Compound; Space group; Theory; Remark; Result
Na₂PdF₅; C2/m, No. 12; r2SCAN+rVV10; -; volume of the unit cell (16 atoms) 231.0 Å³
Mo₂AuSe₄; Fd-3m, No. 227; LDA; "not the ground state; doubtful"; "volume of the unit cell 1167 Å³; number of formula units Z 8"
HgGa₂S₄; P-42m, No. 111; PBE; -; volume of the unit cell (7 atoms) 165.3 Å³
HfSeI₂; R3m, No. 160; MACE-MPA-0 (machine-learned potential); -; volume of the unit cell (hexagonal axes, Z = 3) 447.1 Å³
GdLaPd₄; F-43m, No. 216; PBEsol; -; "volume of the unit cell 452.0 Å³; number of formula units Z 4"
NiFe; R-3m, No. 166; EAM (force field); -; "volume of the unit cell (hexagonal axes) 67.43 Å³; number of atoms in the cell 6"
Cd₂SeTe; P3m1, No. 156; MACE-MPA-0+D3(BJ) (machine-learned potential); -; "volume of the unit cell 128.0 Å³; number of atoms in the cell 4; volume per atom 32.00 Å³"
TiSiGe; Pnma, No. 62; PBE; -; volume of the unit cell (Z = 4) 183.3 Å³
TlBaPrSc₂Se₂S₄; Cc, No. 9; r2SCAN; -; "volume of the unit cell 1122 Å³; number of atoms in the cell 44"
Mg₃Cu₃As₄; P-43m, No. 215; PET-OMat-S (machine-learned potential); -; volume of the unit cell (10 atoms) 202.7 Å³
Ga3NAs2; I-4m2; r2SCANh; -; "volume of the unit cell (12 atoms) 218.7 Å³; volume per atom 18.22 Å³"
Sc4ZrN4; Cm; r2SCAN; -; volume of the unit cell (Z = 2) 233.1 Å³
TiRhSi; Pnma; r2SCAN; -; volume of the unit cell (12 atoms) 171.9 Å³
LiLa₂SbO₆; P2₁/c, No. 14; PBE; -; volume of the unit cell (20 atoms) 266.2 Å³
Be₂BO₂(BO₃); Ima2, No. 46; r2SCAN; -; volume of the unit cell (Z = 4) 302.8 Å³
YInSe3; R3m; LDA; -; volume of the unit cell (hexagonal axes, Z = 3) 402.3 Å³
TaFeAs; P-62m; PBEsol; -; "volume of the unit cell 122.6 Å³; number of atoms in the cell 9"
Zn₂Se₃O; Pn-3m, No. 224; MACE-MPA-0 (machine-learned potential); -; "volume of the unit cell 222.4 Å³; number of atoms in the cell 12"
W₃Ti; Ama2, No. 40; PBEsol; -; volume of the unit cell (16 atoms) 253.5 Å³
Sc5Al2N7; R-3m; PBE; -; volume of the unit cell (hexagonal axes, Z = 3) 446.3 Å³
PaRu2Ga; Fm-3m; r2SCAN; -; "volume of the unit cell (16 atoms) 273.1 Å³; volume per atom 17.07 Å³"
ZrTcS₂Br₂; Imm2, No. 44; r2SCAN; -; "volume of the unit cell 549.4 Å³; number of formula units Z 4; volume per atom 22.89 Å³"
Na2CuP; Cmcm; HSE06; -; "volume of the unit cell 316.0 Å³; number of formula units Z 4"
Ti2Pt3; Cmcm; EAM (force field); -; volume of the unit cell (20 atoms) 319.0 Å³
Rb₂CuNiCl₆; P-3m1, No. 164; PBEsol; doubtful; "volume of the unit cell 235.2 Å³; number of formula units Z 1"
Cd2MgS2Se; P3m1; PET-OMAD-S (machine-learned potential); -; "volume of the unit cell 150.5 Å³; number of atoms in the cell 6"
HfZrRuSi₂; C2/m, No. 12; r2SCAN; -; volume of the unit cell (20 atoms) 333.7 Å³
CsNa2SbSe3S; Cm; PET-OMat-S (machine-learned potential); -; "volume of the unit cell (16 atoms) 546.0 Å³; volume per atom 34.12 Å³"
InBP₂; P3m1, No. 156; PBE; -; "volume of the unit cell 73.34 Å³; number of atoms in the cell 4; volume per atom 18.34 Å³"
galena (PbS); -; PBE; -; "volume of the unit cell 216.7 Å³; number of formula units Z 4"
Ag₃Co; I4/mmm, No. 139; EAM (force field); not the ground state; volume of the unit cell (Z = 2) 125.0 Å³
TiHfSb; I4/mmm, No. 139; rev-vdW-DF2; -; volume of the unit cell (12 atoms) 251.0 Å³